Calculated properties

Q: What does PBEsol+D3 give for Cu2HgIn2Se3S2 [Cm, #8]?
A: The volume of the conventional unit cell (20 atoms) is 460.6 Å³ and the volume per atom is 23.03 Å³.

Task: estimate the PET-OMat-S (machine-learned potential) result for CaNi2GaSi [I4mm, #107].
Answer: unit-cell volume 162.0 Å³ and number of atoms in the cell 10

Q: What does HSEsol give for TiRu2CN2 [P-3m1]?
A: The cell volume is 56.44 Å³, the number of atoms in the cell is 6 and the volume per atom is 9.406 Å³.

Task: estimate the DFT-r2SCAN result for Ti9Si12Se2S [F222, #22].
Answer: cell volume 2876 Å³ and number of formula units Z 8

Q: What does r2SCAN+rVV10 give for SrCuSF [P4/nmm, #129]?
A: The unit-cell volume (8 atoms) is 132.0 Å³.

Task: estimate the HSEsol result for α-manganese sulphate.
Answer: unit cell volume (24 atoms) 285.1 Å³

Q: What does MS2 give for calcite-type gallium orthoborate?
A: The conventional cell volume (hexagonal axes, Z = 6) is 258.0 Å³.

Q: What does DFT-r2SCAN give for YbCrB4 [Cmmm, #65]?
A: The conventional cell volume is 230.9 Å³ and the number of formula units Z is 4.

Q: What does DFT-HSE06 give for Lu2RuIr [Fm-3m, #225]?
A: The volume of the conventional unit cell (16 atoms) is 295.4 Å³ and the volume per atom is 18.46 Å³.

Q: What does DFT-PBEsol give for orthorhombic palladium disulfide [Pbca, #61]?
A: The unit cell volume is 225.8 Å³ and the number of atoms in the cell is 12.

Q: What does HISS give for HfTi2AlN [Cmcm, #63]?
A: The unit-cell volume (Z = 4) is 290.0 Å³.

Q: What does PET-MAD-S 1.6 (machine-learned potential) give for Ga3Al3B2Sb8 [R3m, #160]?
A: The unit-cell volume (hexagonal axes) is 1264 Å³ and the number of formula units Z is 3.

Q: What does SevenNet-0 (machine-learned potential) give for MnP-type VAs [Pnma]?
A: The unit cell volume is 123.7 Å³ and the number of formula units Z is 4.

Task: estimate the MS2 result for galena (PbS) [Fm-3m].
Answer: unit cell volume 209.3 Å³ and number of formula units Z 4

Q: What does MACE-MPA-0 (machine-learned potential) give for Hg2STe [R3m, #160]?
A: The volume of the unit cell (hexagonal axes) is 386.8 Å³ and the number of formula units Z is 3.

Task: estimate the DFT-PBE result for Ba2ZnO3 [C2/c, #15].
Answer: unit cell volume (Z = 8) 863.6 Å³